First-principles data

AuBiPb (space group F-43m, No. 216); MACE-MPA-0 (machine-learned potential); lowest zone-center optical phonon frequency (negative if imaginary) 63.40 cm-1